Rb$_{5}$Au$_{3}$O$_{2}$ (No. 55) by r²SCAN+rVV10 → volume of the unit cell (Z = 2) 578.4 Å³
La$_{5}$SiBi$_{2}$ (No. 62) by r²SCAN+rVV10 → volume of the unit cell 1044 Å³, number of formula units Z 4
AgRh$_{3}$Pt$_{5}$ (No. 42) by PET-OMAD-S (machine-learned potential) → volume of the unit cell (Z = 4) 526.5 Å³
Li4CuHgGe2 (P-4m2) by r²SCAN+rVV10 → volume of the unit cell 115.6 Å³, number of atoms in the cell 8, volume per atom 14.45 Å³
ZrTe$_{2}$ (No. 12) by r²SCAN+rVV10 → volume of the unit cell (12 atoms) 320.2 Å³
Ga2AlAs3 (P31m) by HSE → volume of the unit cell (Z = 2) 275.3 Å³, volume per atom 22.94 Å³
RhCu4Al5 (P4/m) by MACE-MPA-0 (machine-learned potential) → volume of the unit cell 131.9 Å³, number of atoms in the cell 10
Y$_{2}$Mn$_{2}$In (No. 127) by GGA-PBE → volume of the unit cell (Z = 2) 220.3 Å³, volume per atom 22.03 Å³
LiBaAgAs$_{2}$ (No. 119) by r²SCAN → volume of the unit cell (Z = 2) 227.5 Å³, volume per atom 22.75 Å³
PrAlO$_{3}$ (No. 167) by MS2 → volume of the unit cell (hexagonal axes) 318.6 Å³, number of atoms in the cell 30, volume per atom 10.62 Å³
NiAs-type SbNi by GGA-PBE → volume of the unit cell (Z = 2) 71.32 Å³, volume per atom 17.83 Å³
MgAsTe2Br (C2/m) by r²SCAN → volume of the unit cell (20 atoms) 611.7 Å³
Al$_{3}$NSb$_{2}$ (No. 119) by r²SCAN → volume of the unit cell 253.4 Å³, number of atoms in the cell 12
MgMn$_{2}$MoO$_{6}$ (No. 2) by r²SCAN+U → volume of the unit cell (Z = 2) 229.4 Å³
WO$_{3}$ (No. 61) by r²SCAN+rVV10 → volume of the unit cell 429.2 Å³, number of atoms in the cell 32
YPt$_{2}$B$_{2}$C (No. 139) by GGA-PBEsol → volume of the unit cell (Z = 2) 151.7 Å³